Calculated properties

Mg3TeO6 (R3), Te-on-Mg antisite, 3a (0, 0, 0.21); r²SCAN with HSE06 band edges (remark: further charges may be stable); trap level Et − Ev (2+/0): 3.79 eV; trap depth Ec − Et (2+/0): 1.25 eV
double perovskite MoNiBa2O6 (Fm-3m), neutral vacancy on the Ba sublattice, Ba-rich chemical potentials; r²SCAN+U; total magnetic moment change ΔM: 2 μB